La2ScAlO6 in P21/c, at 600 K
functional: r²SCAN
a-axis lattice thermal conductivity: 2.9 W m-1 K-1
κ_lat (b axis): 2.8 W m-1 K-1
lattice thermal conductivity along [001]: 2.6 W m-1 K-1

tetragonal PtFeTi₂Sb₂ in I4̄2d, #122, T = 600 K
functional: r²SCAN
lattice thermal conductivity (kL): 4.9 W m-1 K-1
lattice contribution to thermal conductivity in the isotopically pure limit: 4.9 W m-1 K-1
polycrystalline lattice thermal conductivity (100 nm grain size): 3.3 W m-1 K-1
lattice thermal diffusivity: 2.2 mm²/s
volumetric heat capacity at constant volume: 2.22 MJ/(m³ K)
heat-capacity-weighted anharmonic linewidth-to-frequency ratio in percent: 1.1

tetragonal Ga₂SiS in I4̄2d, #122, T = 300 K
functional: r²SCAN
a-axis lattice thermal conductivity: 13 W m-1 K-1
κ_lat (b axis): 13 W m-1 K-1
lattice thermal conductivity along [001]: 13 W m-1 K-1

orthorhombic ordered Sr₀.₂₅Ca₀.₇₅S in Cmmm, #65, T = 300 K
functional: r²SCAN
lattice thermal conductivity (kL): 10 W m-1 K-1
lattice contribution to thermal conductivity in the isotopically pure limit: 11 W m-1 K-1
polycrystalline lattice thermal conductivity (100 nm grain size): 6.0 W m-1 K-1
lattice thermal diffusivity: 6.6 mm²/s
volumetric heat capacity at constant volume: 1.59 MJ/(m³ K)
heat-capacity-weighted anharmonic linewidth-to-frequency ratio in percent: 0.85

triclinic FeGeB₂O₆ in P1̄, #2, T = 600 K
functional: r2SCAN+U
a-axis lattice thermal conductivity: 8.6 W m-1 K-1
κ_lat (b axis): 8.5 W m-1 K-1
lattice thermal conductivity along [001]: 6.0 W m-1 K-1

trigonal Ca₂SrAs₂ in P3̄m1, #164, T = 600 K
functional: r2SCAN+rVV10
a-axis lattice thermal conductivity: 1.7 W m-1 K-1
κ_lat (b axis): 1.7 W m-1 K-1
lattice thermal conductivity along [001]: 1.9 W m-1 K-1

monoclinic GaSr₂SiP in P2₁/m, #11, T = 600 K
functional: r2SCAN+rVV10
a-axis lattice thermal conductivity: 1.0 W m-1 K-1
κ_lat (b axis): 2.5 W m-1 K-1
lattice thermal conductivity along [001]: 0.95 W m-1 K-1

chalcopyrite NaPN₂, T = 600 K
functional: r²SCAN
a-axis lattice thermal conductivity: 8.8 W m-1 K-1
κ_lat (b axis): 8.8 W m-1 K-1
lattice thermal conductivity along [001]: 8.0 W m-1 K-1

hexagonal Pr₃WO₉B in P6₃, #173, T = 600 K
functional: r²SCAN
lattice thermal conductivity (kL): 1.5 W m-1 K-1
lattice contribution to thermal conductivity in the isotopically pure limit: 1.6 W m-1 K-1
polycrystalline lattice thermal conductivity (100 nm grain size): 1.3 W m-1 K-1
lattice thermal diffusivity: 0.53 mm²/s
volumetric heat capacity at constant volume: 2.82 MJ/(m³ K)
heat-capacity-weighted anharmonic linewidth-to-frequency ratio in percent: 5.5

Mo2TeSe3 in P-6m2, at 300 K
functional: r2SCAN+rVV10
lattice thermal conductivity (kL): 26 W m-1 K-1
lattice contribution to thermal conductivity in the isotopically pure limit: 29 W m-1 K-1
polycrystalline lattice thermal conductivity (100 nm grain size): 12 W m-1 K-1
lattice thermal diffusivity: 15 mm²/s
volumetric heat capacity at constant volume: 1.76 MJ/(m³ K)
heat-capacity-weighted anharmonic linewidth-to-frequency ratio in percent: 0.36

hexagonal WSe₂ in P6₃mc, #186, T = 300 K
functional: r2SCAN+rVV10
a-axis lattice thermal conductivity: 57 W m-1 K-1
κ_lat (b axis): 57 W m-1 K-1
lattice thermal conductivity along [001]: 1.5 W m-1 K-1
expt.: WSe2 (phase not stated): thermal conductivity = 40 W/(m K) (in the basal plane, 298 K, two-dimensional sample), thermal conductivity = 0.05 W/(m K) (along c, record low value, not typical of bulk crystal)

HoAlO3 in Pnma, at 600 K
functional: r²SCAN
lattice thermal conductivity (kL): 5.4 W m-1 K-1
lattice contribution to thermal conductivity in the isotopically pure limit: 5.5 W m-1 K-1
polycrystalline lattice thermal conductivity (100 nm grain size): 4.1 W m-1 K-1
lattice thermal diffusivity: 1.4 mm²/s
volumetric heat capacity at constant volume: 3.76 MJ/(m³ K)
heat-capacity-weighted anharmonic linewidth-to-frequency ratio in percent: 3.3

monoclinic Gd₂Ba₂Si₄O₁₃ in C2/c, #15, T = 600 K
functional: r²SCAN
lattice thermal conductivity (kL): 1.6 W m-1 K-1
lattice contribution to thermal conductivity in the isotopically pure limit: 1.6 W m-1 K-1
polycrystalline lattice thermal conductivity (100 nm grain size): 1.4 W m-1 K-1
lattice thermal diffusivity: 0.58 mm²/s
volumetric heat capacity at constant volume: 2.69 MJ/(m³ K)
heat-capacity-weighted anharmonic linewidth-to-frequency ratio in percent: 3.4

rhombohedral Ta₃TiO₆ in R3̄, #148, T = 300 K
functional: r2SCAN+U
lattice thermal conductivity (kL): 11 W m-1 K-1
lattice contribution to thermal conductivity in the isotopically pure limit: 11 W m-1 K-1
polycrystalline lattice thermal conductivity (100 nm grain size): 5.0 W m-1 K-1
lattice thermal diffusivity: 4.5 mm²/s
volumetric heat capacity at constant volume: 2.46 MJ/(m³ K)
heat-capacity-weighted anharmonic linewidth-to-frequency ratio in percent: 1.0

tetragonal In₅AgS₈ in P4̄2m, #111, T = 600 K
functional: r2SCAN+rVV10
a-axis lattice thermal conductivity: 1.3 W m-1 K-1
κ_lat (b axis): 1.3 W m-1 K-1
lattice thermal conductivity along [001]: 0.53 W m-1 K-1

orthorhombic TaFeO₄ in Pbcn, #60, T = 600 K
functional: r2SCAN+U
a-axis lattice thermal conductivity: 3.1 W m-1 K-1
κ_lat (b axis): 3.4 W m-1 K-1
lattice thermal conductivity along [001]: 3.7 W m-1 K-1